Within r2SCAN+rVV10, BaAuGeTe3 (space group P21/m, monoclinic) is found to have a computed E_g^SOC of 0.00 eV.
Within r²SCAN, Rh4SiP (space group R-3m) is found to have a 4d-projected electron count per Rh site in the occupied bands of 8.3, a centre of gravity of the occupied Rh 4d states with respect to the Fermi energy of -2.74 eV, a 3p-projected electron count per Si site in the occupied bands of 2.6, a centre of gravity of the occupied Si 3p states with respect to the Fermi energy of -4.27 eV, a 3p-projected electron count per P site in the occupied bands of 3.3 and a centre of gravity of the occupied P 3p states with respect to the Fermi energy of -5.64 eV.
Within r2SCAN+rVV10 with HSE06 band edges, a film of Ag(111) on TiO2(110) (brookite structure) is found to have a Φ_Bn of 0.40 eV. As measured, Ag on TiO2 has a Schottky barrier for electrons of 0.9 eV (approximate, junction annealed in air at 250 C, I-V).
Within r²SCAN, KTaSb2O6 (space group P-3m1) is found to have a V/N of 19.8 Å³/atom.
an orthorhombic GeS(001)/trigonal Mg3Nb6O11(11-20) stack was studied in r2SCAN+rVV10 with HSE06 band edges, where its barrier height for holes going from the film to the substrate equals -0.48 eV and its barrier height for electrons going from the substrate to the film equals 0.03 eV.
KTlCr2O8 (space group P-3, trigonal) was studied in r2SCAN shifted to the HSE06 gap, where its direct absorption onset at α = 1 μm⁻¹ equals 3.57 eV, its computed absorption onset relative to the band gap equals 0.13 eV, its direct absorption onset at α = 10 μm⁻¹ equals 3.72 eV, its α_direct at λ = 589 nm equals 0.00 per μm and its limiting efficiency of a 0.5-micrometre-thick solar cell based on the direct absorption spectrum equals 0.9 %.
Within r2SCAN+rVV10, amorphous Si37Se63 (remark: a learned potential made the glass; its conductivities tend to be high) is found to have an amorphous limit of thermal conductivity (Cahill–Pohl) at 300 K of 0.30 W m⁻¹ K⁻¹, a high-T Cahill-Watson-Pohl minimum thermal conductivity of 0.31 W m⁻¹ K⁻¹, a longitudinal sound speed c_L of 2.52 km s⁻¹ and a transverse elastic wave velocity of 1.45 km s⁻¹.
VSiO3 (space group C2/c, monoclinic) was studied in r2SCAN+U, where its V/N equals 10.5 Å³/atom.
Within r2SCAN+rVV10, C9H6O4 (space group P21/c, monoclinic) is found to have a mean Bader effective charge Q_B of C of 0.45 e, a mean Bader effective charge Q_B of H of 0.10 e and a mean Bader effective charge Q_B of O of -1.15 e.
Within r²SCAN, FePdAgAu (space group P4mm, tetragonal) is found to have a shortest Fe–Pd bond length of 2.62 Å, a shortest Fe–Au bond length of 2.74 Å and a NN Ag–Ag separation of 2.82 Å.
Within PBEsol, ScBN2 (space group P3m1, trigonal) is found to have a static dielectric constant ε_0 of 35.8.
Substitutional Sn on the Bi site in NdBi2O4I (space group P4/mmm, tetragonal) was studied in r2SCAN with HSE06 band edges, where its free-to-bound emission linewidth at 300 K (hole capture in charge state -1) equals 0.49 eV.
CuAg2C3N3Se2S (space group Cm, monoclinic) was studied in LDA, where its V/N equals 20.6 Å³/atom.
Within r²SCAN, PdZn2In (space group Cmcm, orthorhombic) is found to have a volume-normalized absorption cross section of a small nanosphere in water (400–700 nm) of 15 μm²/μm³ and a volume-normalized absorption cross section of a small nanosphere in water (700–1350 nm) of 3.2 μm²/μm³.
NbAl2 (space group Cmmm) was studied in r²SCAN, where its lightness (L*) equals 73, its CIE a* equals 3, its b* (CIELAB color) equals -1 and its metric chroma C*_ab equals 3.
Within PET-MAD-S 1.6 (machine-learned potential), ZrAgSn (space group P-62m, hexagonal) (constrained to the ZrAgAl lattice) is found to have a c44 of 61.43 GPa, a Poisson's ratio (Hill) of 0.402, a longitudinal sound velocity v_l (polycrystalline) of 5.001 km s⁻¹, an aggregate shear-wave velocity V_S of 2.022 km s⁻¹ and a θ_D from the mean sound velocity of 256.9 K.
Within r²SCAN, LaNiAl (space group P-62m, hexagonal) (+1.6% isotropic strain within the (0001) plane) is found to have a V/N of 20.3 Å³/atom.
Within MACE-MPA-0 (machine-learned potential), ScTiCuGa (space group P4mm, tetragonal) (remark: doubtful: it relaxed to a cell whose proportions differ from the given one's by over 8%) is found to have a minimum optical phonon frequency ω_min at the Γ point (imaginary modes negative) of 111.1 1/cm.
LiMgPdSn-type TiFeCoAl (temp. 300 K) was studied in r²SCAN, where its wavenumber below which vibrational modes carry 50% of the heat current equals 184 1/cm and its wavenumber below which vibrational modes carry 90% of the heat current equals 273 1/cm.
Within r2SCAN+rVV10 with HSE06 band edges, a Bi vacancy in Ca5Bi3F (space group I4/mcm, tetragonal) (Wyckoff site 8h, x = 0.34, y = 0.84, z = 0, growth conditions giving the lowest defect formation energy) (remark: further charges may be stable) is found to have an E_form at the VBM (q = +3) of 1.24 eV, an E_form at the VBM (q = +2) of 0.71 eV, an E_form at the VBM (q = +1) of 0.76 eV and an E_form at the VBM (q = 0) of 1.18 eV.
Within r2SCAN+SOC, holes in TiP2 (space group Pnma, orthorhombic) (remark: The undoped crystal's own electrons and holes change the coefficient by 10 μV/K or more up to 10²¹ per cm³ at 300 K, up to 10²¹ at 600 K and up to 10²¹ at 900 K, and the second set's often at heavier doping and lower temperature too. Those values, of which some even have their sign reversed, hang on the overlap, and on giving electrons and holes the same relaxation time. r2SCAN can close a real gap) is found to have an absolute Seebeck coefficient S(T = 300 K) at doping level N = 1e+18 cm⁻³ of -5 μV K⁻¹ and an absolute Seebeck coefficient S(T = 300 K) at doping level N = 1e+19 cm⁻³ of -5 μV K⁻¹.
Ti2TaCo (space group P4/mmm) was studied in r²SCAN, where its mean Bader effective charge Q_B of Ti equals 1.13 e, its mean Bader effective charge Q_B of Ta equals -0.87 e and its mean Bader effective charge Q_B of Co equals -1.39 e.
Within r²SCAN, Ba2Pt3O8 (space group C2/m, monoclinic) is found to have a mean Bader effective charge Q_B of Ba of 1.62 e, a mean Bader effective charge Q_B of Pt of 1.56 e and a mean Bader effective charge Q_B of O of -0.99 e.
Within r²SCAN, CoIrGa2 (space group P4/mmm, tetragonal) is found to have a magnetization M of 0.00 μ_B/atom.
Within PBEsol, SiGe7 (space group P-4m2) (-3% uniaxial strain along [110], other dimensions held) (remark: without LO-TO splitting) is found to have a highest phonon wavenumber at q = 0 (without LO–TO splitting) of 397 1/cm.
Within r2SCAN with HSE06 band edges, substitutional N on the S site in Na3AsS3 (space group P213, cubic) is found to have a PL band width W(300 K) for electron capture by the 0 state of 0.52 eV.
Within r²SCAN, Heusler Co2FeSi is found to have a V/N of 11.0 Å³/atom.
YCu2Sb2 (space group Cmcm) was studied in r²SCAN, where its ε″ (interband, 3 eV) equals 17 and its ε″ (interband, 5 eV) equals 7.8.
CuRhF6 (space group R-3, rhombohedral) was studied in r²SCAN, where its local magnetic moment on Cu equals 0.99 μ_B, its local magnetic moment on Rh equals 0.35 μ_B and its local magnetic moment on F equals 0.10 μ_B.
Cs2TeOF4 (space group Cmcm) was studied in r²SCAN, where its E above hull equals 0.0 meV atom⁻¹, its atomisation energy per atom equals 3.71 eV per atom, its density ρ equals 4.60 g/cm³ and its E_form (SOC) equals -2.458 eV per atom.
NaNd2RuO6 (space group P21/c, monoclinic) was studied in r²SCAN, where its formation energy per atom equals -2.60 eV per atom.
Within r²SCAN, RuPd4Al5 (space group P4/mmm, tetragonal) is found to have a partial DOS of Ru 4d states at E_F per eV and Ru atom of 0.29, a partial DOS of Pd 4d states at E_F per eV and Pd atom of 0.18 and a partial DOS of Al 3p states at E_F per eV and Al atom of 0.22.